First-principles data

DFT-r2SCAN run on KBeP₃O₉ [P2₁2₁2₁, No. 19], at 300 K finished: lattice thermal conductivity in 100 nm grains = 1.2 W/(m K), isochoric heat capacity = 1.84 MJ/(m³ K)